Simulation summary

Q: What does r2SCAN+rVV10 give for Ba6TeSe2S3 [C2/m]?
A: The one-dimensional rms displacement of Ba atoms at 0 K is 0.040 Å, the one-dimensional rms displacement of Te atoms at 0 K is 0.040 Å, the one-dimensional rms displacement of Se atoms at 0 K is 0.047 Å and the one-dimensional rms displacement of S atoms at 0 K is 0.058 Å.

Task: estimate the r²SCAN result for Cu2MgSnSe4 [P-42m].
Answer: one-dimensional rms displacement of Cu atoms at 0 K 0.055 Å, one-dimensional rms displacement of Mg atoms at 0 K 0.061 Å, one-dimensional rms displacement of Sn atoms at 0 K 0.039 Å and one-dimensional rms displacement of Se atoms at 0 K 0.044 Å

Task: estimate the r²SCAN result for MgV4S8 [F-43m].
Answer: one-dimensional rms displacement of Mg atoms at 0 K 0.055 Å, one-dimensional rms displacement of V atoms at 0 K 0.043 Å and one-dimensional rms displacement of S atoms at 0 K 0.049 Å

Q: What does r2SCAN+rVV10 give for RbHoSe2 [R-3m]?
A: The one-dimensional rms displacement of Rb atoms at 0 K is 0.051 Å, the one-dimensional rms displacement of Ho atoms at 0 K is 0.035 Å and the one-dimensional rms displacement of Se atoms at 0 K is 0.043 Å.

Task: estimate the r²SCAN result for ScO2 [C2/m].
Answer: one-dimensional rms displacement of Sc atoms at 0 K 0.039 Å and one-dimensional rms displacement of O atoms at 0 K 0.052 Å

Task: estimate the r2SCAN+rVV10 result for CaLa2Te4 [P2/m].
Answer: one-dimensional rms displacement of Ca atoms at 0 K 0.055 Å, one-dimensional rms displacement of La atoms at 0 K 0.039 Å and one-dimensional rms displacement of Te atoms at 0 K 0.041 Å

Q: What does r²SCAN give for BaSnTeO6 [P-31c]?
A: The one-dimensional rms displacement of Ba atoms at 0 K is 0.039 Å, the one-dimensional rms displacement of Sn atoms at 0 K is 0.033 Å, the one-dimensional rms displacement of Te atoms at 0 K is 0.030 Å and the one-dimensional rms displacement of O atoms at 0 K is 0.057 Å.

Q: What does r2SCAN+U give for Sr2Mn2O5 [Pbam]?
A: The one-dimensional rms displacement of Sr atoms at 0 K is 0.039 Å, the one-dimensional rms displacement of Mn atoms at 0 K is 0.036 Å and the one-dimensional rms displacement of O atoms at 0 K is 0.058 Å.

Task: estimate the r²SCAN result for LaY3S6 [P21/m].
Answer: one-dimensional rms displacement of La atoms at 0 K 0.036 Å, one-dimensional rms displacement of Y atoms at 0 K 0.040 Å and one-dimensional rms displacement of S atoms at 0 K 0.051 Å

Q: What does r2SCAN+rVV10 give for Rb2In2As2O [C2/m]?
A: The one-dimensional rms displacement of Rb atoms at 0 K is 0.053 Å, the one-dimensional rms displacement of In atoms at 0 K is 0.039 Å, the one-dimensional rms displacement of As atoms at 0 K is 0.045 Å and the one-dimensional rms displacement of O atoms at 0 K is 0.077 Å.

Q: What does r²SCAN give for Ba5(BO3)3F [Pnma]?
A: The one-dimensional rms displacement of Ba atoms at 0 K is 0.038 Å, the one-dimensional rms displacement of B atoms at 0 K is 0.055 Å, the one-dimensional rms displacement of O atoms at 0 K is 0.066 Å and the one-dimensional rms displacement of F atoms at 0 K is 0.074 Å.

Q: What does r2SCAN+U give for NiCr2TiO6 [R3]?
A: The one-dimensional rms displacement of Ni atoms at 0 K is 0.038 Å, the one-dimensional rms displacement of Cr atoms at 0 K is 0.035 Å, the one-dimensional rms displacement of Ti atoms at 0 K is 0.037 Å and the one-dimensional rms displacement of O atoms at 0 K is 0.051 Å.